First-principles data

Pr2(CN2)3 in C2/m by r²SCAN -> nearest neighbours (C–N) 1.21 Å, nearest neighbours (Pr–N) 2.47 Å
Fe4Ni5Pt4 in I4/m by r²SCAN -> nearest neighbours (Fe–Ni) 2.47 Å, nearest neighbours (Ni–Ni) 2.49 Å, nearest neighbours (Fe–Pt) 2.52 Å
CaLaMo₂O₈ in I4̄, no. 82 by r2SCAN+U -> nearest neighbours (Mo–O) 1.78 Å, nearest neighbours (La–O) 2.44 Å, nearest neighbours (Ca–O) 2.48 Å
MgNiIr in Imma, no. 74 by r²SCAN -> nearest neighbours (Ni–Ni) 2.40 Å, nearest neighbours (Ni–Ir) 2.49 Å, nearest neighbours (Mg–Ir) 2.86 Å
TlCaHfF₇ in Cmcm, no. 63 by r²SCAN -> nearest neighbours (Hf–F) 2.01 Å, nearest neighbours (Ca–F) 2.25 Å, nearest neighbours (Tl–F) 2.96 Å
Cs2VCl5F in I4mm by r2SCAN+U+rVV10 -> nearest neighbours (V–F) 1.77 Å, nearest neighbours (V–Cl) 2.30 Å, nearest neighbours (Cs–Cl) 3.54 Å
TlPuBr₅ in C2/c, no. 15 by r2SCAN+U -> nearest neighbours (Pu–Br) 2.70 Å, nearest neighbours (Tl–Br) 3.31 Å
Na₃Cd₂OsO₆ in C2/m, no. 12 by r²SCAN -> nearest neighbours (Os–O) 1.98 Å, nearest neighbours (Cd–O) 2.31 Å, nearest neighbours (Na–O) 2.33 Å
AgGe₂O₂(AsO₄) in C2/c, no. 15 by r²SCAN -> nearest neighbours (Ge–O) 1.72 Å, nearest neighbours (As–O) 1.82 Å, nearest neighbours (Ag–O) 2.36 Å
Hf₄AsTe₅ in C2/m, no. 12 by r2SCAN+rVV10 -> nearest neighbours (Hf–As) 2.61 Å, nearest neighbours (Hf–Te) 2.85 Å
Zr2PdZn2 in P4/mbm by r²SCAN -> nearest neighbours (Zn–Zn) 2.48 Å, nearest neighbours (Pd–Zn) 2.64 Å, nearest neighbours (Zr–Zn) 2.72 Å
RhIn2Sn in Cmcm by r²SCAN -> nearest neighbours (Rh–Sn) 2.77 Å, nearest neighbours (Rh–In) 2.78 Å
Sr₅Ti₄MoO₁₅ in Cmmm, no. 65 by r2SCAN+U -> nearest neighbours (Ti–O) 1.94 Å, nearest neighbours (Mo–O) 1.96 Å, nearest neighbours (Sr–O) 2.71 Å
Hf₂ZrIrAu₂Al₃ in Amm2, no. 38 by r²SCAN -> nearest neighbours (Au–Al) 2.60 Å, nearest neighbours (Ir–Al) 2.60 Å, nearest neighbours (Hf–Ir) 2.73 Å, nearest neighbours (Zr–Ir) 2.78 Å
Li₂La₂Sb₂S in I4/mmm, no. 139 by r2SCAN+rVV10 -> nearest neighbours (Li–S) 2.33 Å, nearest neighbours (La–S) 2.85 Å, nearest neighbours (La–Sb) 3.30 Å
La₃IrSn in Pnma, no. 62 by r²SCAN -> nearest neighbours (La–Ir) 2.66 Å, nearest neighbours (La–Sn) 3.41 Å
VPdSi in Pnma by r²SCAN -> nearest neighbours (Pd–Si) 2.36 Å, nearest neighbours (V–Si) 2.59 Å
Ta₅WMn₄ in P4/mmm, no. 123 by r²SCAN -> nearest neighbours (Ta–Mn) 2.65 Å, nearest neighbours (Ta–W) 2.76 Å
SrAg2MnV2O8 in C2/c by r2SCAN+U -> nearest neighbours (V–O) 1.69 Å, nearest neighbours (Mn–O) 2.12 Å, nearest neighbours (Ag–O) 2.26 Å, nearest neighbours (Sr–O) 2.53 Å
NbSe4 in P4/mcc by r²SCAN -> nearest neighbours (Se–Se) 2.52 Å, nearest neighbours (Nb–Se) 2.69 Å
YNi6Sn6 in Immm by r²SCAN -> nearest neighbours (Ni–Sn) 2.62 Å, nearest neighbours (Y–Sn) 2.88 Å
CuAu in I4₁/amd, no. 141 by r²SCAN -> nearest neighbours (Cu–Au) 2.69 Å
Ca₃La₂Ge₄ in P2₁/c, no. 14 by r²SCAN -> nearest neighbours (Ge–Ge) 2.58 Å, nearest neighbours (Ca–Ge) 3.00 Å, nearest neighbours (La–Ge) 3.16 Å
YPt₈Ag₃ in R3m, no. 160 by r²SCAN -> nearest neighbours (Pt–Pt) 2.64 Å, nearest neighbours (Pt–Ag) 2.99 Å, nearest neighbours (Y–Pt) 3.10 Å